First-principles data

Compound & Symmetry & Method & Effective mass of electrons [m_0] \\
\hline
Cl$_6$MnRb$_2$ & Fm$\bar{3}$m & r2SCAN+U+rVV10 & 1.28 \\